WFeSi in Pnma by HSE06 hybrid DFT -> theoretical bandgap 0.0 eV
MgNbCu4 in F-43m, on the lattice of MgZrCu4 by DFT (PBEsol) -> theoretical bandgap 0.0 eV
AlBP<sub>2</sub> in P-4m2 by DFT (PBEsol) -> theoretical bandgap 0.5 eV
Ni14GaP in P4/mmm by HSE06 hybrid DFT -> theoretical bandgap 0.0 eV